First-principles data

When NiGa5 intermetallic (I4/mcm) is calculated with r²SCAN, the energy above hull is 35 meV/atom, the cohesive energy is 3.29 eV/atom, the states at Fermi level is 0.21 per eV per atom, the unenhanced Sommerfeld coefficient is 2.94 mJ/(mol K²) and the density is 7.15 g/cm³.